Computed values

Compound, Symmetry, System, Theory, Result
NaLaSe4, P4/nbm, -, r2SCAN+rVV10, ⟨q_Bader⟩(Na) 0.87 e; ⟨q_Bader⟩(La) 1.80 e; ⟨q_Bader⟩(Se) -0.67 e
MgHf₂N₃, Immm, -, r2SCAN, "spectral width of the transparent region above the lowest plasmon frequency 0.40 eV; energy width of the hyperbolic regime 0.79 eV; CIELAB chroma 34; perceptual lightness L* 62; a* (+ red, − green) 10; b* color value (+ yellow, − blue) 33"
Hf₆WBi₂, P-62m, -, r2SCAN, zz component of the W electric-field-gradient tensor in its principal axis system 27.1 ×10²¹ V/m²; EFG asymmetry (W) 0.00; zz component of the Bi electric-field-gradient tensor in its principal axis system -2.60 ×10²¹ V/m²; EFG asymmetry (Bi) 0.00; abs(CQ) for Bi 26.5 MHz; maximum bismuth nuclear quadrupole resonance (NQR) frequency 4.42 MHz
Al₄RhNi, I4/mmm, keeping the Mg₄RhNi lattice, HSE06, average DOS within approximately ±0.2 eV of the Fermi level 0.363 states/eV per atom
Sr₆PdPt, Amm2, -, r2SCAN+rVV10, average QTAIM atomic volume of Sr 33.5 Å3; average QTAIM atomic volume of Pd 51.5 Å3; average QTAIM atomic volume of Pt 51.7 Å3
SrFe(PO₄)₂, P-1, -, r2SCAN+U, magnetic moment 0.00 μB per atom
Sc₅SbAs₃S, Imm2, -, r2SCAN, computed energy band gap 0.00 eV
ordered MgSiAs₀.₅P₁.₅, C2, -, r2SCAN, frequency of the most intense Raman mode 202 cm-1; area percentage of the strongest Raman peak 20; Raman efficiency of the strongest peak 280 ×10⁻⁹ per cm per sr; combined scattering efficiency of all Raman-active modes 1400 ×10⁻⁹ per cm per sr; ⟨ε∞⟩ 7.97
Ba₂Rh₃IrGe₄, P-4m2, -, r2SCAN, reflectivity at 450 nm 42 %; reflectivity at 550 nm 43 %; reflectivity at 633 nm 50 %; reflectivity at 650 nm 51 %
Sc3PtAl3Ge2, P-62m, -, r2SCAN, "plasma frequency ωp 3.1 eV; vF,rms 0.37 ×10⁶ m/s; logarithmic average phonon frequency ω_log 19 meV; α²F(ω)/ω-weighted RMS phonon energy 23 meV; electron-phonon coupling constant λ times mean square phonon energy 320 meV²; phonon energy at 50% of the integrated e-ph coupling strength λ 20 meV"
Rb₂AcBiS₄, P2/m, -, HSE06, computed energy band gap 2.59 eV
SrMgPdSi2, I-4m2, -, r2SCAN, enthalpy of formation -0.58 eV atom⁻¹